Simulation summary

MnTi₂Hf (Immm) by DFT (r2SCAN) → shear modulus 73.6 GPa, E-modulus 188 GPa, Poisson's ratio 0.28, crystal density 8.31 g cm⁻³, bulk modulus −V(∂P/∂V) 140 GPa, universal anisotropy 0.22
GaBe₂CuSe₄ (I4̄2m) by DFT (r2SCAN) → shear modulus 42 GPa, E-modulus 107 GPa
Sr₆Ge₅N₂ (Pmmn) by DFT (r2SCAN) → shear modulus 33.9 GPa, E-modulus 82.6 GPa, Poisson's ratio 0.22, crystal density 4.62 g cm⁻³, bulk modulus −V(∂P/∂V) 48.7 GPa, universal anisotropy 0.17
Al₅Ni₂Hf (I4/mmm) by r2SCAN+rVV10 → shear modulus 97 GPa, E-modulus 235 GPa
Pb₂BaIF₅ (P4/nmm) by DFT (r2SCAN) → shear modulus 16.3 GPa, E-modulus 42.9 GPa, Poisson's ratio 0.32, crystal density 7.02 g cm⁻³, bulk modulus −V(∂P/∂V) 38.4 GPa, universal anisotropy 0.90
2H-FeCuO₂ by r2SCAN+U → shear modulus 52.6 GPa, E-modulus 142 GPa, Poisson's ratio 0.35, crystal density 5.50 g cm⁻³, bulk modulus −V(∂P/∂V) 149 GPa, universal anisotropy 2.6 [observed: FeCuO2 (delafossite, R-3m): density 5.41 g/cm³ (natural mineral), bulk modulus 156 GPa (powder, 3rd-order Birch-Murnaghan fit, high-pressure XRD)]
AuAs₂Te (P2/m) by DFT (r2SCAN) → shear modulus 32.2 GPa, E-modulus 83.9 GPa, Poisson's ratio 0.30, crystal density 8.71 g cm⁻³, bulk modulus −V(∂P/∂V) 67.4 GPa, universal anisotropy 1.5
ZnIn2Te2Se2 (C2) by r2SCAN+rVV10 → shear modulus 18.1 GPa, E-modulus 46.3 GPa, Poisson's ratio 0.28, crystal density 5.56 g cm⁻³, bulk modulus −V(∂P/∂V) 34.0 GPa, universal anisotropy 1.1